ZrRb₂As₂ [No. 72] by r²SCAN+rVV10 → Rb 4p PDOS per atom integrated over occupied states 6.0, occupied Rb 4p band center relative to the valence band maximum -11.87 eV, Zr 4d PDOS per atom integrated over occupied states 2.8, As 4s PDOS per atom integrated over occupied states 1.7, occupied As 4s band center relative to the valence band maximum -9.65 eV, As 4p PDOS per atom integrated over occupied states 4.2
Zn₂Cu₃La [No. 191] by DFT-r2SCAN → Zn 3d PDOS per atom integrated over occupied states 9.9, zinc 3d band centre (filled states only, Fermi level at zero) -7.55 eV
Ag₃YCl₆ [No. 148] by r²SCAN+rVV10 → Ag 4d PDOS per atom integrated over occupied states 9.9, occupied Ag 4d band center relative to the valence band maximum -1.57 eV, Y 4d PDOS per atom integrated over occupied states 1.6, Cl 3p PDOS per atom integrated over occupied states 5.5, occupied Cl 3p band center relative to the valence band maximum -2.72 eV
V6GaSn [Amm2] by DFT-r2SCAN → Sn 5s PDOS per atom integrated over occupied states 1.3, tin 5s band centre (filled states only, Fermi level at zero) -8.76 eV, Sn 5p PDOS per atom integrated over occupied states 3.2, tin 5p band centre (filled states only, Fermi level at zero) -3.63 eV
ZrPbF₆ [No. 225] by DFT-r2SCAN → Pb 6s PDOS per atom integrated over occupied states 1.9, occupied Pb 6s band center relative to the valence band maximum -3.80 eV, Pb 6p PDOS per atom integrated over occupied states 0.5, occupied Pb 6p band center relative to the valence band maximum -3.48 eV, Zr 4d PDOS per atom integrated over occupied states 1.5, occupied Zr 4d band center relative to the valence band maximum -3.41 eV
Tc₃CsSe₄Br₂ [No. 14] by r²SCAN+rVV10 → Br 4p PDOS per atom integrated over occupied states 5.5, occupied Br 4p band center relative to the valence band maximum -2.01 eV
CuIrMg₄ [No. 97] by DFT-r2SCAN → Ir 5d PDOS per atom integrated over occupied states 8.8, iridium 5d band centre (filled states only, Fermi level at zero) -2.48 eV, Cu 3d PDOS per atom integrated over occupied states 9.8, copper 3d band centre (filled states only, Fermi level at zero) -3.31 eV
Co₄FeSc [No. 216] by DFT-r2SCAN → Sc 3d PDOS per atom integrated over occupied states 2.1, scandium 3d band centre (filled states only, Fermi level at zero) -2.47 eV, Fe 3d PDOS per atom integrated over occupied states 6.6, iron 3d band centre (filled states only, Fermi level at zero) -3.34 eV, Co 3d PDOS per atom integrated over occupied states 7.8, cobalt 3d band centre (filled states only, Fermi level at zero) -2.79 eV
SnTi₃ [No. 59] by DFT-r2SCAN → Ti 3d PDOS per atom integrated over occupied states 3.0, titanium 3d band centre (filled states only, Fermi level at zero) -1.39 eV, Sn 5s PDOS per atom integrated over occupied states 1.4, tin 5s band centre (filled states only, Fermi level at zero) -8.37 eV, Sn 5p PDOS per atom integrated over occupied states 3.3, tin 5p band centre (filled states only, Fermi level at zero) -3.22 eV
TaAlO₄ [No. 109] by DFT-r2SCAN → Al 3p PDOS per atom integrated over occupied states 0.6, occupied Al 3p band center relative to the valence band maximum -4.44 eV, Ta 5d PDOS per atom integrated over occupied states 2.3, occupied Ta 5d band center relative to the valence band maximum -4.38 eV, O 2p PDOS per atom integrated over occupied states 5.0, occupied O 2p band center relative to the valence band maximum -3.00 eV
CdTl₂SiSe₄ [No. 121] by r²SCAN+rVV10 → Tl 6s PDOS per atom integrated over occupied states 1.8, occupied Tl 6s band center relative to the valence band maximum -4.49 eV, Tl 6p PDOS per atom integrated over occupied states 1.1, Cd 4d PDOS per atom integrated over occupied states 10, occupied Cd 4d band center relative to the valence band maximum -8.32 eV, Si 3p PDOS per atom integrated over occupied states 2.3
Rh₂CoZr₃ [No. 65] by DFT-r2SCAN → Zr 4d PDOS per atom integrated over occupied states 3.0, zirconium 4d band centre (filled states only, Fermi level at zero) -2.74 eV, Co 3d PDOS per atom integrated over occupied states 7.7, cobalt 3d band centre (filled states only, Fermi level at zero) -2.52 eV, Rh 4d PDOS per atom integrated over occupied states 8.3, rhodium 4d band centre (filled states only, Fermi level at zero) -3.27 eV
Tc₂MnRbO₈ [No. 147] by DFT-r2SCAN → O 2p PDOS per atom integrated over occupied states 4.8, oxygen 2p band centre (filled states only, Fermi level at zero) -5.36 eV
Hf2ON2 [P1] by DFT-r2SCAN → Hf 5d PDOS per atom integrated over occupied states 1.9, occupied Hf 5d band center relative to the valence band maximum -3.22 eV, O 2p PDOS per atom integrated over occupied states 5.0, occupied O 2p band center relative to the valence band maximum -3.82 eV, N 2p PDOS per atom integrated over occupied states 4.2, occupied N 2p band center relative to the valence band maximum -2.04 eV
Sc2Ti3Ga4 [P21/c] by DFT-r2SCAN → Sc 3d PDOS per atom integrated over occupied states 1.8, scandium 3d band centre (filled states only, Fermi level at zero) -1.37 eV, Ti 3d PDOS per atom integrated over occupied states 2.8, titanium 3d band centre (filled states only, Fermi level at zero) -1.22 eV, Ga 4s PDOS per atom integrated over occupied states 1.2, gallium 4s band centre (filled states only, Fermi level at zero) -6.43 eV
CaSr₂P₄ [No. 43] by r²SCAN+rVV10 → P 3p PDOS per atom integrated over occupied states 4.2, occupied P 3p band center relative to the valence band maximum -2.43 eV
NbTi₄N₅ [No. 12] by DFT-r2SCAN → Ti 3d PDOS per atom integrated over occupied states 2.5, titanium 3d band centre (filled states only, Fermi level at zero) -4.10 eV, Nb 4d PDOS per atom integrated over occupied states 3.5, niobium 4d band centre (filled states only, Fermi level at zero) -4.38 eV, N 2p PDOS per atom integrated over occupied states 4.2, nitrogen 2p band centre (filled states only, Fermi level at zero) -5.70 eV
MoV₂Ge₆ [No. 21] by DFT-r2SCAN → V 3d PDOS per atom integrated over occupied states 4.1, vanadium 3d band centre (filled states only, Fermi level at zero) -1.73 eV, Mo 4d PDOS per atom integrated over occupied states 5.5, molybdenum 4d band centre (filled states only, Fermi level at zero) -2.71 eV, Ge 4s PDOS per atom integrated over occupied states 1.4, germanium 4s band centre (filled states only, Fermi level at zero) -8.93 eV
La5NiSn2 [Pbam] by DFT-r2SCAN → La 5d PDOS per atom integrated over occupied states 2.2, lanthanum 5d band centre (filled states only, Fermi level at zero) -1.41 eV, La 4f PDOS per atom integrated over occupied states 0.1, lanthanum 4f band centre (filled states only, Fermi level at zero) -1.18 eV, Ni 3d PDOS per atom integrated over occupied states 8.8, nickel 3d band centre (filled states only, Fermi level at zero) -2.07 eV
In₂Zn₄Sc₃ [No. 12] by DFT-r2SCAN → In 5p PDOS per atom integrated over occupied states 3.2, indium 5p band centre (filled states only, Fermi level at zero) -2.28 eV
TaFrTeO₆ [No. 149] by DFT-r2SCAN → O 2p PDOS per atom integrated over occupied states 4.9, occupied O 2p band center relative to the valence band maximum -2.06 eV
SnTaHf₂ [No. 123] by DFT-r2SCAN → Hf 5d PDOS per atom integrated over occupied states 3.1, hafnium 5d band centre (filled states only, Fermi level at zero) -1.83 eV, Ta 5d PDOS per atom integrated over occupied states 4.1, tantalum 5d band centre (filled states only, Fermi level at zero) -1.34 eV, Sn 5s PDOS per atom integrated over occupied states 1.3, tin 5s band centre (filled states only, Fermi level at zero) -8.18 eV
Mg₅Te₄S [No. 156] by r²SCAN+rVV10 → Te 5s PDOS per atom integrated over occupied states 1.9, occupied Te 5s band center relative to the valence band maximum -10.23 eV, Te 5p PDOS per atom integrated over occupied states 5.4, occupied Te 5p band center relative to the valence band maximum -1.72 eV, S 3p PDOS per atom integrated over occupied states 5.4, occupied S 3p band center relative to the valence band maximum -2.55 eV
AuPtLaSr [No. 38] by DFT-r2SCAN → La 5d PDOS per atom integrated over occupied states 2.2, lanthanum 5d band centre (filled states only, Fermi level at zero) -2.50 eV, La 4f PDOS per atom integrated over occupied states 0.2, lanthanum 4f band centre (filled states only, Fermi level at zero) -2.32 eV, Pt 5d PDOS per atom integrated over occupied states 9.2, platinum 5d band centre (filled states only, Fermi level at zero) -3.04 eV